## Al₂CoMn₅Ta₄ (C2/m)
r²SCAN results
μ0H_a (r2SCAN, self-consistent): 43.4 T
magnetic hardness parameter κ (self-consistent r2SCAN): 10.04
(BH)max upper limit (r2SCAN, self-consistent): 9 kJ/m³
r²SCAN-calculated μ_0M_s: 0.22 T